Computed values

crystal & symmetry & method & result \\
\hline
SnSiO4 & Cmmm & vdW-DF & cell volume V (12 atoms) 128.0 Å³ \\
Gd3ONSe2 & C2/m, #12 & r2SCAN meta-GGA & cell volume 600.0 Å³; number of formula units Z 4; volume per atom 21.43 Å³ \\